[DFT (r2SCAN)] MgAl2O4 (Cmcm): longest distance from Mg to its first shell of neighbours = 2.198 Å